At the r2SCANh level, InAlO3 (P63/mmc) shows a cell volume V of 107.7 Å³ and a number of formula units Z of 2.
At the DFT-r2SCAN level, SrPdO3 (P63/mmc) shows a volume of the conventional unit cell of 135.3 Å³ and a number of formula units Z of 2.
According to rev-vdW-DF2, Ti2WSe6 (C2/m) has a conventional cell volume (18 atoms) of 387.6 Å³.
According to r2SCAN+rVV10, Rb3Sr2PaTe6 (C2/m) has a volume of the unit cell (24 atoms) of 958.3 Å³.
At the LAK level, GaB3NPAs2 (Cm) shows a unit cell volume (16 atoms) of 208.8 Å³.
According to r2SCAN+rVV10, K2WO4 (C2/m) has a unit cell volume (28 atoms) of 497.0 Å³ and a volume per atom of 17.75 Å³.
At the PET-OMat-S+D3(BJ) (machine-learned potential) level, CsIrTe2 (R-3m) shows a unit-cell volume (hexagonal axes, Z = 3) of 362.4 Å³ and a volume per atom of 30.20 Å³.
According to DFT-PBEsol, Hf5Co4Ni (P4/mmm) has a volume of the unit cell (Z = 1) of 150.2 Å³ and a volume per atom of 15.02 Å³.
According to DFT-PBEsol, La2PdO2 (I4/mmm) has a unit cell volume (Z = 2) of 198.8 Å³.
According to DFT-r2SCAN, BaSrBiAsO6 (R3) has a unit cell volume (hexagonal axes) of 422.8 Å³ and a number of formula units Z of 3.
According to TPSS, W2CuCS2 (P3m1) has a unit-cell volume of 86.17 Å³ and a number of atoms in the cell of 6.
At the PET-OMat-S (machine-learned potential) level, AgGaSe2 (P-4m2) shows a unit cell volume (Z = 1) of 103.1 Å³.
According to DFT-r2SCAN, Ti3O (Cmmm) has a cell volume V (8 atoms) of 106.8 Å³ and a volume per atom of 13.35 Å³.
According to HSE06+D3, Cs5(O2)F5 (C2/m) has a cell volume (Z = 2) of 633.1 Å³.
At the r2SCAN+rVV10 level, Sb2SBr4 (P1) shows a unit cell volume of 213.9 Å³ and a number of atoms in the cell of 7.
At the r2SCAN+rVV10 level, PtTeSe4 (C2/m) shows a unit cell volume (Z = 2) of 297.1 Å³.